With r2SCAN+rVV10, we obtain for BSe in P-3m1 a volume of the conventional unit cell of 65.91 Å³ and a number of formula units Z of 2.
With r²SCAN, we obtain for TiMoC in I41md a volume of the conventional unit cell of 154.8 Å³, a number of atoms in the cell of 12 and a volume per atom of 12.90 Å³.